Calculated properties

r2SCAN+rVV10 gives Bi1 Br6 Cu1 Fr2 (space group Fm-3m) an occupied Br 4p band center relative to the valence band maximum of -3.01 eV.
r2SCAN+rVV10 predicts that kyawthuite (bismuth antimonate) has a theoretical density of 8.45 g/cm³, a ΔE vs. competing phases of -79 meV/atom and a cohesive energy per atom of 4.34 eV/atom.
a learned potential predicts that a-Si27.5Ta6O59.1N7.3 has a mass per unit volume of 3.261 g/cm³, a total atom concentration of 67.395 atoms/nm³ and a mean cation coordination number of 4.172.
r2SCAN meta-GGA gives the (103) surface of NdFe2Ge2 (space group I4/mmm) a vacuum work function of 3.87 eV.
r2SCAN+rVV10 gives C6H8O4 (space group P-1) a stiffness coefficient c24 of 9.1 GPa, a stiffness coefficient c25 of -2.2 GPa, a stiffness coefficient c26 of 6.3 GPa, a stiffness coefficient c34 of 8.2 GPa, a stiffness coefficient c35 of -2.3 GPa and a stiffness coefficient c36 of 0.1 GPa.
r2SCAN+rVV10 predicts that a film of CuAu(101) on Sr-terminated orthorhombic perovskite-type SrZrO3(010) (remark: this method failed a lab check: a work of adhesion's change between two substrates) has a work of separation of 0.91 J m-2, a min(W_sep, 2γ_metal) of 0.91 J m-2 and a Young–Dupré contact angle of 111 °.
r2SCAN+U predicts that Ba1 K2 Mn1 O8 V2 (space group P-3m1) has a spin splitting between the valence band edges of 1.07 eV and an opposite-spin conduction band edge above the CBM of 0.12 eV.
r2SCAN with HSE06 band edges gives O_i in lutetium pyrogermanate (space group P-1) (growth conditions giving the lowest defect formation energy) (remark: further charges may be stable) a defect formation enthalpy with the Fermi energy at midgap of 0.30 eV.
r2SCAN meta-GGA predicts that Ba1 F7 Mg2 (space group Cmmm) has a m*h,∥c of 4.9 m₀, a hole effective mass along a of 5.6 m₀ and a hole effective mass along the b axis of 13 m₀.
r2SCAN meta-GGA gives Bi1 Cl4 Gd3 O4 (space group Amm2) a calculated band gap of 4.05 eV.
r2SCAN meta-GGA gives Al4 In1 Ni15 (space group P4/mmm) a formation energy per atom of -0.34 eV/atom.
r2SCAN meta-GGA predicts that Co1 Pt9 Rh2 (space group P4/mmm) has a principal EFG component Vzz at the Co site of -2.32 ×10²¹ V/m², an EFG asymmetry parameter η at the Co site of 0.00, an absolute value of the nuclear quadrupole coupling constant of cobalt of 23.6 MHz and a highest ν_NQR(Co) of 5.06 MHz.
r2SCAN meta-GGA predicts that Ta5NbRu4 (space group C2/m) has a stiffness coefficient c46 of 6.4 GPa.
r2SCAN meta-GGA predicts that La3 Pd5 Si1 (space group Imma) has a silicon 3p occupation number per atom of 2.9 and an occupied Si 3p band center relative to the Fermi level of -3.37 eV.
HSE06 hybrid DFT gives Cd1 Cu1 O1 S1 (space group P4/nmm) (under biaxial strain of +0.75% in the (100) plane) an atomic volume of 18.1 A^3/atom.
r2SCAN+rVV10 gives PdSb2(100) grown on ScNiBi(100) (remark: this method failed a lab check: work of separation) a work of separation of 1.64 J m-2.
r2SCAN meta-GGA gives In2 La5 Si1 (space group Pbam) an ε2 at 0.5 eV excluding the intraband (Drude) term of 61, an ε2 at 0.75 eV excluding the intraband (Drude) term of 44, an ε2 at 1 eV excluding the intraband (Drude) term of 43, an ε2 at 1.25 eV excluding the intraband (Drude) term of 31, an ε2 at 1.5 eV excluding the intraband (Drude) term of 26 and an ε2 at 2 eV excluding the intraband (Drude) term of 21.
r2SCAN meta-GGA gives As7 Nd2 Ni12 (space group P-6) a formation energy per atom of -0.55 eV/atom.
r2SCAN meta-GGA predicts that Y6Pt13Al4 (space group Im-3m) has a mean αL (1000 K) of 9.1 ppm/°C and a mean αL (1300 K) of 9.1 ppm/°C.
r2SCAN+rVV10 predicts that MgCd3Te4 (space group Amm2) has a rigidity modulus of 13 GPa and an elastic modulus (E) of 36 GPa.
r2SCAN0 gives spinel zinc ferrite (space group Fd-3m) (structure optimized with r2SCAN+U) a calculated band gap of 4.34 eV. Measurements on ZnFe2O4 (Fd-3m) find a band gap of 1.9 eV (spinel).
PBEsol+U gives Cr1 O6 Pt1 Ta1 (space group P42nm) an ε∞ of 7.48, an ε_ion of 9.64, an optical refractive index of 2.73, a double refraction of 0.196, a below-bandgap Fresnel reflectance of 0.216 and an optical polarizability of 15.9 Å³ per formula unit.
r2SCAN meta-GGA gives Cu9 La1 Mg2 (space group P63/mmc) an Eliashberg coupling constant λ of 0.33, a Σλ_ν/λ for the three lowest phonon branches (ν = 1–3) of 15 %, a superconducting transition temperature of 0.00 K, an anisotropic Tc of 0.00 K, an electronic specific heat coefficient γ including electron-phonon enhancement of 16 mJ/(K² mol of formula units) and a total DOS at the Fermi level (both spins) of 0.43 per eV per atom.
r2SCAN+rVV10 with HSE06 band edges predicts that a PtS2/MoTe2 van der Waals heterostructure has a conduction band offset ΔEc (positive if lower in the bottom layer) of -0.412 eV.